DFT results

Task: estimate the DFT (PBEsol) result for orthorhombic lanthanum gold silicide La2Au3Si (#25).
Answer: cell volume V (6 atoms) 137.0 Å³

Task: estimate the DFT (PBE) result for rhombohedral Fe-Pb-Sn compound Fe3PbSn (#166).
Answer: cell volume V (hexagonal axes) 513.3 Å³ and number of atoms in the cell 30

Task: estimate the PET-OMat-S (machine-learned potential) result for orthorhombic mercury telluride HgTe (#59).
Answer: cell volume V (12 atoms) 482.0 Å³

Q: What does MACE-MPA-0 (machine-learned potential) give for monoclinic PbSnSSe (#10)?
A: The cell volume V is 221.6 Å³ and the number of formula units Z is 2.

Task: estimate the DFT (r2SCAN) result for monoclinic scandium niobium silicide Sc2Nb3Si4 (#14).
Answer: cell volume V (Z = 2) 302.2 Å³ and volume per atom 16.79 Å³

Q: What does MS1 give for hexagonal calcium palladium copper phosphide Ca2PdCuP2 (#187)?
A: The cell volume V is 116.9 Å³ and the number of atoms in the cell is 6.

Q: What does EAM (force field) give for FeCo9 (Amm2)?
A: The cell volume V (Z = 2) is 223.0 Å³.

Task: estimate the DFT (r2SCAN) result for Co12Zn3InN3 (P4mm).
Answer: cell volume V 205.8 Å³, number of atoms in the cell 19 and volume per atom 10.83 Å³